monoclinic Ba$_{8}$Ag$_{2}$Ge (Cm, No. 8) / DFT-r2SCAN / Ba 5d contribution to N(E$_{F}$) in states per eV per Ba atom 0.73 / Ag 4d contribution to N(E$_{F}$) in states per eV per Ag atom 0.017 / Ge 4s contribution to N(E$_{F}$) in states per eV per Ge atom 0.014 / Ge 4p contribution to N(E$_{F}$) in states per eV per Ge atom 0.35
a-ZrO$_{2}$ covered by crystalline Be, with 7 O/nm² at the interface / r2SCAN with HSE06 band edges (remark: a learned potential made the glass; doubtful) / Schottky barrier to the valence band 4.355 eV
orthorhombic Zr$_{2}$PdZn$_{3}$ (Fmmm, No. 69) / DFT-r2SCAN / rigidity modulus 47.3 GPa / E 125 GPa / Poisson's coefficient ν 0.32 / density ρ 8.05 g/cm³ / modulus of hydrostatic compression 116 GPa / universal anisotropy factor A$_{U}$ 0.83
C12H18N4NiO3 (P-1) / r2SCAN+rVV10 / energy above the hull (EAH) 150 meV/atom / atomization energy per atom 4.66 eV per atom / density ρ 1.78 g/cm³
orthorhombic K$_{3}$Fe$_{2}$Se$_{4}$ (Pnma, No. 62) / DFT-r2SCAN / mean-field critical temperature 856 K / paramagnetic Curie temperature θ$_{p}$ -184 K / magnon bandwidth W 132 meV / max. magnon speed 31 km s⁻¹ / slowest magnon speed 3.0 km s⁻¹
FeCoNi (Pnma) / PBEsol+DMFT / largest long-lived d-shell local moment in the paramagnetic state 1.831 μB / largest equal-time local magnetic moment of any d shell 2.392 μB
trigonal CsTlWBr$_{6}$ (P$\bar{3}$1c, No. 163) / r2SCAN+U+rVV10 / mean W spin magnetic moment including the spin polarization it induces 2 μB
rhombohedral SrLu$_{2}$HfO$_{6}$ (R$\bar{3}$, No. 148), +2% biaxial strain in the (0001) plane / MS2 / electron effective mass m* 0.43 mₑ